{"formula": "ZnO", "sg": "No. 36", "xc": "rigid-ion Morse (force field)", "cell volume V [Å³]": 93.03, "number of atoms in the cell": 8, "volume per atom [Å³]": 11.63}
{"formula": "α-NaH2N", "sg": "No. 70", "xc": "PBEsol", "volume of the conventional unit cell [Å³]": 711.5, "number of atoms in the cell": 64}
{"formula": "YAgSe2", "sg": "No. 19", "xc": "PET-OMat-S (machine-learned potential)", "unit cell volume [Å³]": 401.7, "number of atoms in the cell": 16, "volume per atom [Å³]": 25.10}
{"formula": "B2 RhAl", "xc": "r2SCAN", "cell volume V (Z = 1) [Å³]": 26.72}
{"formula": "YZnPO", "sg": "No. 166", "xc": "PBE", "cell volume V (hexagonal axes, 24 atoms) [Å³]": 400.1}
{"formula": "Mg3CdZn2Te6", "sg": "P3m1", "xc": "PET-OMat-S (machine-learned potential)", "volume of the unit cell [Å³]": 398.2, "number of atoms in the cell": 12}
{"formula": "FeNi3B3", "sg": "No. 9", "xc": "SevenNet-l3i5 (machine-learned potential)", "unit cell volume [Å³]": 241.1, "number of formula units Z": 4}
{"formula": "Ba8Mo8O23", "sg": "No. 139", "xc": "r2SCAN", "unit-cell volume (78 atoms) [Å³]": 1064}
{"formula": "Cu2ZnAlTe4", "sg": "No. 42", "xc": "PET-OMat-S (machine-learned potential)", "cell volume [Å³]": 885.0, "number of formula units Z": 4}
{"formula": "Sr4Mg4GaSn3", "sg": "Pm", "xc": "LDA", "cell volume V [Å³]": 327.6, "number of formula units Z": 1}
{"formula": "MgCdS2", "sg": "No. 8", "xc": "SevenNet-0 (machine-learned potential)", "unit-cell volume [Å³]": 393.5, "number of formula units Z": 4, "volume per atom [Å³]": 24.59}
{"formula": "Zn3SSe2", "sg": "No. 9", "xc": "Stillinger-Weber (force field)", "conventional cell volume [Å³]": 525.0, "number of atoms in the cell": 24}
{"formula": "La2Ge2Bi", "sg": "No. 65", "xc": "r2SCAN+rVV10", "unit cell volume (Z = 2) [Å³]": 269.9}
{"formula": "AgCuAl2", "sg": "No. 156", "xc": "optB88-vdW", "cell volume V [Å³]": 62.43, "number of formula units Z": 1}
{"formula": "MgZnHfO4", "sg": "No. 8", "xc": "r2SCAN", "unit cell volume (Z = 2) [Å³]": 180.1, "volume per atom [Å³]": 12.86}
{"formula": "Ni2Ge", "sg": "No. 194", "xc": "SevenNet-l3i5 (machine-learned potential)", "volume of the unit cell [Å³]": 71.01, "number of formula units Z": 2}